Computed values

HgZrF6 [P-31c] by SevenNet-l3i5 (machine-learned potential) → unit cell volume 290.1 Å³, number of atoms in the cell 16, volume per atom 18.13 Å³
Hf4Mo [No. 166] by WC → cell volume V (hexagonal axes, 15 atoms) 299.8 Å³
CdNa2S4Sn [No. 5] by PBE0 → unit cell volume (Z = 2) 431.0 Å³
C4H20B4Cl2N2O6 [No. 2] by r2SCAN+D3(BJ) → unit cell volume 352.6 Å³, number of atoms in the cell 38
Ge3In6Nd7Ni5 [No. 174] by DFT-r2SCAN → volume of the conventional unit cell 464.7 Å³, number of atoms in the cell 21, volume per atom 22.13 Å³
BBr2CsMgO3Zn [No. 146] by vdW-DF-cx → cell volume (hexagonal axes, 27 atoms) 681.6 Å³
KLaHf2O6 [P4/mmm] by DFT-HSE06 → unit cell volume 136.6 Å³, number of atoms in the cell 10
SrHOBr [P63mc] by MACE-MPA-0 (machine-learned potential) → volume of the conventional unit cell (Z = 2) 166.4 Å³
InPd3 [No. 221] by SevenNet-0 (machine-learned potential) → unit-cell volume 66.21 Å³, number of formula units Z 1
O29V12 [No. 12] by r2SCAN+U → volume of the conventional unit cell (82 atoms) 964.3 Å³
CsMnBr3 [P63/mmc] by LDA+U (remark: not the ground state) → conventional cell volume (Z = 2) 299.1 Å³
TaMo3S8 [P-6m2] by GFN1-xTB (tight binding) (remark: doubtful: it relaxed to a cell whose proportions differ from the given one's by over 8%) → cell volume 211.8 Å³, number of formula units Z 1, volume per atom 17.65 Å³
pyroxene-type BiGaO3 by r2SCAN+rVV10 → cell volume V (Z = 4) 274.6 Å³
cubic niobium(III) nitride by PET-OMat-S (machine-learned potential) → cell volume (8 atoms) 88.43 Å³
AgCdTi4 [No. 59] by GAM → unit cell volume 219.3 Å³, number of atoms in the cell 12, volume per atom 18.28 Å³
CaO2Sb2Sc2Sr [No. 25] by DFT-PBEsol → conventional cell volume 190.5 Å³, number of atoms in the cell 8
B8N7As [Fmm2] by GFN1-xTB (tight binding) → cell volume (64 atoms) 626.8 Å³
Pr2Hf2O5S2 [I4/mmm] by MACE-MPA-0 (machine-learned potential) → unit cell volume (Z = 2) 390.2 Å³
AgPt [No. 123] by DFT-r2SCAN → unit-cell volume 32.42 Å³, number of atoms in the cell 2
spinel magnesium indate [No. 227] by DFT-r2SCAN → unit cell volume (Z = 8) 715.7 Å³
Li2FeAuO4 [P2/m] by r2SCAN+U → volume of the unit cell 84.08 Å³, number of formula units Z 1, volume per atom 10.51 Å³
CuGeSiTi [No. 129] by HSEsol → unit cell volume 111.1 Å³, number of atoms in the cell 8, volume per atom 13.89 Å³
C12H12HgI2N2 [P-1] by r2SCAN+rVV10 → volume of the unit cell 713.4 Å³, number of formula units Z 2
CaLi2O7Ta2 [No. 139] by SevenNet-0 (machine-learned potential) → volume of the unit cell 289.9 Å³, number of formula units Z 2